Calculated properties

VCr4Ga [C2/m] by DFT (r2SCAN) => total spin moment per formula unit 0.00 μB
F1 Ga8 H1 N8 O3 Zn3 [Cmc21] by HSE06+D3 => total spin moment per formula unit 0.00 μB
Nb7Co [Im-3m] by DFT (r2SCAN) (remark: another spin order may be lower) => total spin moment per formula unit 0.56 μB
La1 Na1 O6 Ru2 [P4/mmm] by DFT (PBE) (remark: another spin order may be lower) => total spin moment per formula unit 1.00 μB
K3Pd8Hg [P3m1] by DFT (r2SCAN) => total spin moment per formula unit 0.00 μB
Ba6 H1 O1 Rb2 Sb5 [I4/mcm] by r2SCAN+rVV10 => total spin moment per formula unit 0.00 μB
BaErCuSe3 [Cmcm] by hybrid DFT (HSE06) (remark: 4f moments left out) => total spin moment per formula unit 0.00 μB
O9 Pb1 Sr3 V2 [P-62c] by PBE+U => total spin moment per formula unit 0.00 μB
SrTi3O6 [P4/mmm] by DFT (r2SCAN) (remark: another spin order may be lower) => total spin moment per formula unit 1.97 μB
CaFe2As2 [I4/mmm] by DFT (r2SCAN) => total spin moment per formula unit 0.00 μB
O4 Ru3 [Fd-3m] by DFT (r2SCAN) (remark: the magnetic order is undecided) => total spin moment per formula unit 0.00 μB
Nb1 O6 Ru1 Sr2 [I4/m] by DFT (PBEsol) => total spin moment per formula unit 0.99 μB
SbSeI [F-43m] by DFT (r2SCAN) => total spin moment per formula unit 0.00 μB
Fe3P [I-4] by optB88-vdW => total spin moment per formula unit 5.6 μB
Hf1 P2 Zn1 [P3m1] by DFT (r2SCAN) => total spin moment per formula unit 0.00 μB
Co4 Fe5 [I4/mmm] by DFT (r2SCAN) => total spin moment per formula unit 21.92 μB